TaZnB4 (Pmmm)
functional: DFT (PBE)
unit cell volume: 54.87 Å³
number of atoms in the cell: 6

HfSi (Cmmm)
functional: PET-OMat-S (machine-learned potential)
unit cell volume (Z = 2): 71.12 Å³
volume per atom: 17.78 Å³

Ag<sub>2</sub>LiAsTe<sub>2</sub>Se<sub>2</sub> (C2)
functional: PET-OMAD-S (machine-learned potential)
cell volume V: 431.2 Å³
number of atoms in the cell: 16

Mo<sub>3</sub>Au<sub>2</sub> (I4/mmm)
functional: HSE06 hybrid DFT
unit cell volume (10 atoms): 163.5 Å³

In<sub>2</sub>O<sub>3</sub> (C2/m)
functional: DFT (PBEsol)
cell volume: 367.5 Å³
number of atoms in the cell: 30

MnSc2FeO6 (R-3)
functional: DFT (PBEsol)
remark: not the ground state
unit cell volume (hexagonal axes, Z = 3): 314.9 Å³

ScCdIn<sub>2</sub> (P4/mmm)
functional: r2SCAN meta-GGA
unit cell volume: 87.88 Å³
number of atoms in the cell: 4

TaW4Mo (P-3m1)
functional: MACE-MPA-0 (machine-learned potential)
conventional cell volume: 98.05 Å³
number of formula units Z: 1

Sn<sub>3</sub>Pb<sub>3</sub>S<sub>2</sub>Te<sub>4</sub> (Pm)
functional: r2SCAN meta-GGA
unit cell volume (Z = 1): 378.5 Å³

NbRu<sub>2</sub>Ti (Fm-3m)
functional: DFT (PBE)
cell volume: 244.9 Å³
number of formula units Z: 4

GeSi<sub>15</sub>C<sub>16</sub> (Pm)
functional: HSE06+D3
cell volume: 324.8 Å³
number of atoms in the cell: 32

Cs<sub>4</sub>Tl<sub>3</sub>AgBr<sub>8</sub> (R-3m)
functional: r2SCAN+rVV10
unit cell volume (hexagonal axes): 1870 Å³
number of formula units Z: 3

FePTe (P2<sub>1</sub>/c)
functional: r2SCAN meta-GGA
volume of the conventional unit cell: 198.9 Å³
number of formula units Z: 4

HfTi<sub>2</sub>O<sub>6</sub> (C2)
functional: DFT (PBEsol)
cell volume V: 374.9 Å³
number of formula units Z: 2

Sc<sub>3</sub>AlSi<sub>2</sub> (Cmcm)
functional: r2SCAN+rVV10
volume of the conventional unit cell (Z = 4): 454.1 Å³

Ce<sub>3</sub>Ni<sub>6</sub>Al<sub>14</sub>Ge<sub>6</sub> (P-3m1)
functional: r2SCAN meta-GGA
volume of the conventional unit cell (29 atoms): 513.0 Å³

KMgSb (P4/nmm)
functional: r2SCAN+D4
cell volume (Z = 2): 189.4 Å³

In2Te5 (I4/m)
functional: PET-OMAD-S (machine-learned potential)
conventional cell volume (14 atoms): 464.3 Å³
volume per atom: 33.16 Å³

AgIrS<sub>2</sub> (R-3m)
functional: DFT (PBEsol)
volume of the conventional unit cell (hexagonal axes): 229.8 Å³
number of formula units Z: 3

NaLiZnSiSe<sub>4</sub> (Pc)
functional: PET-OMat-S (machine-learned potential)
unit cell volume (Z = 2): 409.8 Å³

In3Al2P3As2 (R3m)
functional: HISS
unit cell volume (hexagonal axes): 725.0 Å³
number of formula units Z: 3

Fe<sub>2</sub>PtO<sub>5</sub> (C2/c)
functional: r2SCAN+U
unit cell volume (Z = 4): 343.4 Å³

CsK<sub>2</sub>BS<sub>3</sub> (Pmmn)
functional: r2SCAN+rVV10
unit cell volume (Z = 2): 426.9 Å³

Mg<sub>6</sub>CoNi<sub>2</sub> (P2)
functional: EAM (force field)
remark: doubtful: it relaxed to a cell whose proportions differ from the given one's by over 8%
unit-cell volume (18 atoms): 345.1 Å³

Cu (Fm-3m)
functional: EAM (force field)
cell volume: 47.24 Å³
number of atoms in the cell: 4
volume per atom: 11.81 Å³

YNiHgSi<sub>2</sub> (I-4m2)
functional: LAK
volume of the conventional unit cell: 178.2 Å³
number of formula units Z: 2

NbSiC<sub>2</sub> (P3m1)
functional: DFT (PBE)
conventional cell volume: 49.77 Å³
number of formula units Z: 1
volume per atom: 12.44 Å³

TaNb<sub>7</sub>N<sub>8</sub> (Fmm2)
functional: PET-OMat-S (machine-learned potential)
volume of the conventional unit cell: 709.7 Å³
number of atoms in the cell: 64
volume per atom: 11.09 Å³

Np2Rh10As7 (I4/mmm)
functional: DFT (PBE)
unit cell volume (Z = 2): 642.6 Å³

scheelite-type ZrGeO<sub>4</sub>
functional: HSE06+D3
cell volume (Z = 4): 244.8 Å³
volume per atom: 10.20 Å³

Mo<sub>2</sub>RhCo (Pmmm)
functional: DFT (PBEsol)
unit cell volume (Z = 1): 53.70 Å³

WMoAsP (Pmm2)
functional: DFT (PBE)
cell volume V: 247.7 Å³
number of atoms in the cell: 16